Simulation summary

C10H20Cl2CuN4O10 (#2); r2SCAN+rVV10; elastic constant (C44) 10.9 GPa; elastic constant (C55) 9.5 GPa; elastic constant (C66) 5.1 GPa; elastic constant (C14) -2.1 GPa; elastic constant (C15) -2.6 GPa; elastic constant (C16) 0.3 GPa
SrMg2RhZn (P4/mmm); DFT (r2SCAN); elastic constant (C11) 114 GPa; elastic constant (C12) 14.1 GPa; elastic constant (C13) 23.8 GPa; elastic constant (C33) 129 GPa; elastic constant (C44) 9.2 GPa; elastic constant (C66) 3.8 GPa
α-BaZn2P2; DFT (r2SCAN); elastic constant (C44) 39.9 GPa; elastic constant (C55) 37.3 GPa; elastic constant (C66) 51.9 GPa
SmBi2O4Cl (#123); DFT (r2SCAN); elastic constant (C11) 175 GPa; elastic constant (C12) 89.7 GPa; elastic constant (C13) 31.1 GPa; elastic constant (C33) 88.3 GPa; elastic constant (C44) 19.4 GPa; elastic constant (C66) 84.5 GPa
Nb3Ru3Pd2 (#47); DFT (r2SCAN); elastic constant (C11) 373 GPa; elastic constant (C12) 192 GPa; elastic constant (C13) 177 GPa; elastic constant (C22) 334 GPa; elastic constant (C23) 195 GPa; elastic constant (C33) 317 GPa
Ag2Ge3Te4 (C2/m); r2SCAN+rVV10; elastic constant (C44) 21.6 GPa; elastic constant (C55) 27.5 GPa; elastic constant (C66) 53.1 GPa; elastic constant (C15) 15.3 GPa; elastic constant (C25) 12.4 GPa; elastic constant (C35) 9.5 GPa
SrCrIrP2 (#119); DFT (r2SCAN); elastic constant (C11) 193 GPa; elastic constant (C12) 60.4 GPa; elastic constant (C13) 60.0 GPa; elastic constant (C33) 97.4 GPa; elastic constant (C44) 29.4 GPa; elastic constant (C66) 78.3 GPa
MoO3 (#33); DFT (r2SCAN); elastic constant (C44) 58.5 GPa; elastic constant (C55) 41.1 GPa; elastic constant (C66) 28.3 GPa
BaCuMg2Se4 (#63); DFT (r2SCAN); elastic constant (C11) 94.3 GPa; elastic constant (C12) 48.2 GPa; elastic constant (C13) 29.3 GPa; elastic constant (C22) 75.7 GPa; elastic constant (C23) 47.1 GPa; elastic constant (C33) 68.7 GPa
VCrRuGa (#216); DFT (r2SCAN); elastic constant (C11) 278 GPa; elastic constant (C12) 144 GPa; elastic constant (C44) 131 GPa
Ca2Rh5AlB2 (#127); DFT (r2SCAN); elastic constant (C11) 259 GPa; elastic constant (C12) 136 GPa; elastic constant (C13) 91.1 GPa; elastic constant (C33) 333 GPa; elastic constant (C44) 78.9 GPa; elastic constant (C66) 86.8 GPa
Sc2(SeO3)2(SeO4) (#14); DFT (r2SCAN); elastic constant (C11) 135 GPa; elastic constant (C12) 32.5 GPa; elastic constant (C13) 13.9 GPa; elastic constant (C22) 126 GPa; elastic constant (C23) 37.3 GPa; elastic constant (C33) 68.4 GPa
ordered La3IrTe0.5Se1.5 (#12); r2SCAN+rVV10; elastic constant (C46) -1.7 GPa
CoRh3Al4 (#123); DFT (r2SCAN); elastic constant (C11) 345 GPa; elastic constant (C12) 142 GPa; elastic constant (C13) 134 GPa; elastic constant (C33) 347 GPa; elastic constant (C44) 130 GPa; elastic constant (C66) 131 GPa
Ni4Rh3Ir (#12); DFT (r2SCAN); elastic constant (C11) 369 GPa; elastic constant (C12) 182 GPa; elastic constant (C13) 133 GPa; elastic constant (C22) 350 GPa; elastic constant (C23) 187 GPa; elastic constant (C33) 388 GPa
Sr7Y6SF30 (#148); DFT (r2SCAN); elastic constant (C15) -3.9 GPa